First-principles data

Within r2SCAN, Ga4As3N [P-43m] is found to have a states at the Fermi level of 0.048 per eV per atom.
Within r2SCAN with HSE06 band edges, Sb at the Te position in Ba4Nb2TeO12 [R3m] (in the growth limit that most favours this defect) is found to have a formation energy with Fermi level at valence band top (charge 0) of 1.66 eV and a formation energy with Fermi level at valence band top (charge -1) of 2.82 eV.
GeTe3 [Pmm2] was studied in r2SCAN+rVV10, where its absorption of a small sphere in water (400 to 700 nm) equals 11 μm²/μm³ and its absorption of a small sphere in water (700 to 1350 nm) equals 4.4 μm²/μm³.
Ta3Te2 [I4/mmm] (scheme: MBD-FI, parts: layers) was studied in HSE06 without dispersion (on r2SCAN+D4's structures), where its exfoliation energy in HSE06 without a dispersion term equals 3.6 meV/Å².
LaSc3Te6 [P2_1/m] was studied in r2SCAN + spin-orbit coupling, where its valence spin splitting equals 0.00 meV, its valence spin splitting coefficient α equals 0.00 eV Å, its conduction spin splitting equals 0.00 meV and its conduction spin splitting coefficient α equals 0.00 eV Å.
Within r2SCAN, Sr12Cu5In [Immm] is found to have a mean Bader basin volume (Sr) of 28.3 Å³, a mean Bader basin volume (Cu) of 41.6 Å³ and a mean Bader basin volume (In) of 74.3 Å³.
Within r2SCAN, Ca2Nd2TeSe3 [I4/mmm] is found to have a contrast of the reflectance between polarisations at 633 nm of 2 points, a mean ε2 of the transitions between bands from 800 to 2500 nm of 0.4, a mean absorption of a small sphere in water from 700 to 1350 nm of 33.2 μm² per μm³ and a mean absorption of a small sphere in water from 400 to 700 nm of 7.6 μm² per μm³.
Within HSE06, BaCr2O5 [Pmmn] (+4.5% strain along [001], no Poisson relaxation) is found to have a mean distance to the nearest neighbour of 1.857 Å, a shortest distance from O to its first shell of neighbours of 1.667 Å and a longest distance from O to its first shell of neighbours of 2.005 Å.
Y4PdZn3 [P4/mmm] was studied in r2SCAN, where its volume equals 22.3 Å³ per atom.
PbO-type FeTe was studied in HSE06+D3 (remark: D3 may have made this false), where its computed band gap equals 1.01 eV.
Within r2SCAN+rVV10, cubic RbF(100) on top of rhombohedral NaLuS2(10-14) is found to have a work of separation of 0.750 J/m², a shortest distance across of 2.19 Å and an interface dipole of -3.16 eV.
Within r2SCAN+rVV10, BaSnTe2 [R-3m] is found to have a volume of 37.6 Å³ per atom.